Computed values

crystal	space group	system	method	conduction band minimum below the vacuum level [eV]
TiS2	R-3m	(0001) surface, ending in S over Ti, from the bulk band edges	DFT-HSE06	5.64